Computed values

At the GGA-PBEsol level, HfAgCu4 [F-43m] shows a unit-cell volume of 323.7 Å³ and a number of atoms in the cell of 24.
At the r²SCAN level, Ti6CBi [R-3m] shows a unit-cell volume (hexagonal axes, Z = 3) of 403.2 Å³.
According to r2SCAN+D3(BJ), HfZr2S3Te3 [Cm] has a unit-cell volume of 485.1 Å³ and a number of atoms in the cell of 18.
At the GGA-PBEsol level, Pt3S2Se2Te2 [C2/m] shows a unit-cell volume of 395.8 Å³ and a number of atoms in the cell of 18.
At the r²SCAN level, InMgAg$_{2}$Sr$_{12}$ [Cmmm] shows a unit-cell volume (32 atoms) of 1408 Å³.
At the r²SCAN level, CuYAs$_{2}$ [P4/nmm] shows a unit-cell volume of 149.8 Å³ and a number of atoms in the cell of 8.
At the r2SCAN+U level, LiMnCrO4 [Imma] shows a unit-cell volume (28 atoms) of 275.0 Å³.
According to r²SCAN, CuMg2GaS4 [I-4] has a unit-cell volume of 329.3 Å³ and a number of atoms in the cell of 16.
At the GGA-PBE level, CrCa$_{2}$SbO$_{6}$ [P2$_{1}$/c] shows a unit-cell volume of 236.0 Å³, a number of formula units Z of 2 and a volume per atom of 11.80 Å³.
According to LDA, GaAg$_{2}$Sc [Fm$\bar{3}$m] has a unit-cell volume (Z = 4) of 264.0 Å³.
At the r²SCAN level, NaScBi₂Sb₂ [Amm2] shows a unit-cell volume of 337.2 Å³ and a number of atoms in the cell of 12.
According to MS2, FeSc$_{3}$N [Pm$\bar{3}$m] has a unit-cell volume (Z = 1) of 83.77 Å³ and a volume per atom of 16.75 Å³.
According to AM05, GaAlP2 [P3m1] has a unit-cell volume of 162.7 Å³ and a number of atoms in the cell of 8.
According to r²SCAN, Cu$_{2}$RuAl$_{3}$Co$_{2}$ [I4mm] has a unit-cell volume (16 atoms) of 200.2 Å³.
According to r²SCAN, InHg$_{2}$CuS$_{4}$ [I$\bar{4}$] has a unit-cell volume of 375.0 Å³, a number of formula units Z of 2 and a volume per atom of 23.44 Å³.
At the r²SCAN level, PdMgCa [Pnma] shows a unit-cell volume (Z = 4) of 268.0 Å³.
At the GGA-PBEsol level, yttrium oxide [R$\bar{3}$c] shows a unit-cell volume (hexagonal axes) of 428.5 Å³ and a number of atoms in the cell of 30.
According to r²SCAN, Zn$_{4}$Cu$_{2}$Ca [I4/mmm] has a unit-cell volume of 212.8 Å³, a number of atoms in the cell of 14 and a volume per atom of 15.20 Å³.
At the r2SCAN+U level, MoAlO$_{3}$ [P6$_{3}$/mmc] shows a unit-cell volume of 105.1 Å³ and a number of formula units Z of 2.
At the GFN1-xTB (tight binding) level, Mo$_{2}$S$_{3}$Se [P3m1] (remark: doubtful: it relaxed to a cell whose proportions differ from the given one's by over 8%) shows a unit-cell volume of 110.7 Å³, a number of formula units Z of 1 and a volume per atom of 18.45 Å³.
At the PET-OMAD-S (machine-learned potential) level, CuCNTe [R3m] shows a unit-cell volume (hexagonal axes) of 274.9 Å³ and a number of atoms in the cell of 12.
According to MACE-MPA-0 (machine-learned potential), Zr$_{2}$LuNaO$_{6}$ [Fm$\bar{3}$m] has a unit-cell volume (40 atoms) of 564.4 Å³.
At the MACE-MPA-0 (machine-learned potential) level, rhombohedral Co$_{17}$Th$_{2}$ shows a unit-cell volume (hexagonal axes, Z = 3) of 738.4 Å³.
According to r²SCAN, In2Sc3N5 [C2/m] has a unit-cell volume of 237.8 Å³, a number of atoms in the cell of 20 and a volume per atom of 11.89 Å³.